DFT results

formula	symmetry	method	result
Hf₃NiPd₂GaAl₂	Amm2, no. 38	r²SCAN	electrons per atom (filled shells, Hf 5d) 2.9; band centre from the Fermi level (filled shells, Hf 5d) -2.71 eV; electrons per atom (filled shells, Ni 3d) 8.9; band centre from the Fermi level (filled shells, Ni 3d) -2.42 eV; electrons per atom (filled shells, Pd 4d) 9.1; band centre from the Fermi level (filled shells, Pd 4d) -4.37 eV
La₂CuGa₃	P6̄m2, no. 187	r²SCAN	electrons per atom (filled shells, Ga 4s) 1.1; band centre from the Fermi level (filled shells, Ga 4s) -6.48 eV; electrons per atom (filled shells, Ga 4p) 2.3; band centre from the Fermi level (filled shells, Ga 4p) -2.05 eV
Nb₄Te₁₇I₄	C2/c, no. 15	r2SCAN+rVV10	electrons per atom (filled shells, Nb 4d) 4.4; electrons per atom (filled shells, Te 5s) 1.9; band centre from the valence band top (filled shells, Te 5s) -10.86 eV; electrons per atom (filled shells, Te 5p) 4.0; band centre from the valence band top (filled shells, Te 5p) -2.62 eV; electrons per atom (filled shells, I 5p) 5.4
BiZnCoO₅	P2₁/c, no. 14	r2SCAN+U	electrons per atom (filled shells, Bi 6s) 1.0; band centre from the valence band top (filled shells, Bi 6s) -9.19 eV; electrons per atom (filled shells, Bi 6p) 1.1; band centre from the valence band top (filled shells, Bi 6p) -4.29 eV; electrons per atom (filled shells, Zn 3d) 9.9; band centre from the valence band top (filled shells, Zn 3d) -4.34 eV
rock-salt CaO	Fm-3m	r²SCAN	electrons per atom (filled shells, O 2p) 5.4; band centre from the valence band top (filled shells, O 2p) -1.08 eV
(NH₄)₂C₆O₈N₆	C2/m, no. 12	r2SCAN+rVV10	electrons per atom (filled shells, C 2p) 2.4; band centre from the valence band top (filled shells, C 2p) -5.67 eV; electrons per atom (filled shells, H 1s) 0.5; band centre from the valence band top (filled shells, H 1s) -7.95 eV; electrons per atom (filled shells, O 2p) 4.4; band centre from the valence band top (filled shells, O 2p) -4.06 eV
Sc₃PTe₂	C2/c, no. 15	r²SCAN	electrons per atom (filled shells, Sc 3d) 1.9; band centre from the Fermi level (filled shells, Sc 3d) -2.85 eV; electrons per atom (filled shells, P 3p) 4.1; band centre from the Fermi level (filled shells, P 3p) -3.52 eV; electrons per atom (filled shells, Te 5s) 1.7; band centre from the Fermi level (filled shells, Te 5s) -12.60 eV
Rh₆PtAl	C2/m, no. 12	r²SCAN	electrons per atom (filled shells, Rh 4d) 8.2; band centre from the Fermi level (filled shells, Rh 4d) -2.96 eV; electrons per atom (filled shells, Pt 5d) 8.8; band centre from the Fermi level (filled shells, Pt 5d) -3.83 eV; electrons per atom (filled shells, Al 3p) 2.1; band centre from the Fermi level (filled shells, Al 3p) -4.10 eV
C₄H₄Ag₂O₄S	P2₁/c, no. 14	r2SCAN+rVV10	electrons per atom (filled shells, Ag 4d) 9.9; band centre from the valence band top (filled shells, Ag 4d) -2.36 eV; electrons per atom (filled shells, H 1s) 0.6; band centre from the valence band top (filled shells, H 1s) -6.35 eV; electrons per atom (filled shells, C 2p) 2.3; band centre from the valence band top (filled shells, C 2p) -6.35 eV
Sc6Ge5	Ibam	r²SCAN	electrons per atom (filled shells, Sc 3d) 1.8; band centre from the Fermi level (filled shells, Sc 3d) -1.66 eV; electrons per atom (filled shells, Ge 4s) 1.4; band centre from the Fermi level (filled shells, Ge 4s) -8.27 eV; electrons per atom (filled shells, Ge 4p) 3.2; band centre from the Fermi level (filled shells, Ge 4p) -2.13 eV
Rb6OSI2	Fm-3m	r2SCAN+rVV10	electrons per atom (filled shells, Rb 4p) 6.0; band centre from the valence band top (filled shells, Rb 4p) -11.58 eV; electrons per atom (filled shells, O 2p) 5.5; band centre from the valence band top (filled shells, O 2p) -0.35 eV; electrons per atom (filled shells, S 3p) 5.5; band centre from the valence band top (filled shells, S 3p) -0.81 eV
B2 PrHg	-	r²SCAN	electrons per atom (filled shells, Pr 5d) 2.5; band centre from the Fermi level (filled shells, Pr 5d) -1.61 eV; electrons per atom (filled shells, Hg 5d) 9.9; band centre from the Fermi level (filled shells, Hg 5d) -7.61 eV
KLiPu2O4	Cmcm	r2SCAN+U	electrons per atom (filled shells, K 3p) 5.9; band centre from the valence band top (filled shells, K 3p) -14.95 eV; electrons per atom (filled shells, Pu 6d) 1.3; band centre from the valence band top (filled shells, Pu 6d) -4.50 eV; electrons per atom (filled shells, Pu 5f) 5.2; band centre from the valence band top (filled shells, Pu 5f) -0.86 eV
La₆InGe₂S₁₄	P3, no. 143	r²SCAN	electrons per atom (filled shells, La 5d) 1.7; electrons per atom (filled shells, La 4f) 0.2; band centre from the Fermi level (filled shells, La 4f) -3.50 eV; electrons per atom (filled shells, In 5s) 0.9; band centre from the Fermi level (filled shells, In 5s) -8.12 eV; electrons per atom (filled shells, In 5p) 1.4
PdSn₄P₂	P2/m, no. 10	r2SCAN+rVV10	electrons per atom (filled shells, P 3p) 3.7; band centre from the Fermi level (filled shells, P 3p) -3.96 eV
FrMn(HSO₄)(SO₄)·2H₂O	P1, no. 1	r2SCAN+U	electrons per atom (filled shells, O 2p) 5.0; band centre from the valence band top (filled shells, O 2p) -4.19 eV
LiTlHgF₆	P3̄1c, no. 163	r²SCAN	electrons per atom (filled shells, F 2p) 5.7; band centre from the valence band top (filled shells, F 2p) -2.10 eV
Rb₂CuICl₃	Aea2, no. 41	r2SCAN+U+rVV10	electrons per atom (filled shells, Rb 4p) 6.0; band centre from the valence band top (filled shells, Rb 4p) -9.21 eV; electrons per atom (filled shells, Cu 3d) 9.4; band centre from the valence band top (filled shells, Cu 3d) -3.26 eV; electrons per atom (filled shells, I 5p) 5.6; band centre from the valence band top (filled shells, I 5p) -0.78 eV
GdBCO (Ba₂GdCu₃O₇)	-	r²SCAN	electrons per atom (filled shells, Cu 3d) 9.2; band centre from the Fermi level (filled shells, Cu 3d) -2.76 eV; electrons per atom (filled shells, O 2p) 5.1; band centre from the Fermi level (filled shells, O 2p) -2.65 eV
BiFeTaO₆	P4₂nm, no. 102	r2SCAN+U	electrons per atom (filled shells, Bi 6s) 1.5; band centre from the Fermi level (filled shells, Bi 6s) -8.65 eV; electrons per atom (filled shells, Bi 6p) 1.1; band centre from the Fermi level (filled shells, Bi 6p) -4.99 eV; electrons per atom (filled shells, Fe 3d) 5.6; band centre from the Fermi level (filled shells, Fe 3d) -6.59 eV
Y4Pd3Ga16	P4/mmm	r²SCAN	electrons per atom (filled shells, Ga 4p) 2.0; band centre from the Fermi level (filled shells, Ga 4p) -3.72 eV
C10H10N4O	P-1	r2SCAN+rVV10	electrons per atom (filled shells, N 2p) 3.4; band centre from the valence band top (filled shells, N 2p) -4.39 eV
Cs₃Ba(AsO₄)₂	C2/m, no. 12	r²SCAN	electrons per atom (filled shells, Cs 5p) 5.9; band centre from the valence band top (filled shells, Cs 5p) -6.16 eV; electrons per atom (filled shells, Ba 5p) 5.9; band centre from the valence band top (filled shells, Ba 5p) -10.24 eV; electrons per atom (filled shells, As 4s) 0.5; band centre from the valence band top (filled shells, As 4s) -7.23 eV
Na₃VSiO₄(BO₃)	P2₁/m, no. 11	r2SCAN+U	electrons per atom (filled shells, O 2p) 5.1; band centre from the valence band top (filled shells, O 2p) -3.46 eV